monoclinic ZrSn2S3Se3 (space group Cm) / r2SCAN+rVV10 / unit cell volume (Z = 2) 447.6 Å³
triclinic Na4TeO5 (space group P-1) / PET-OMat-S+D3(BJ) (machine-learned potential) / unit cell volume 243.3 Å³ / number of atoms in the cell 20 / volume per atom 12.17 Å³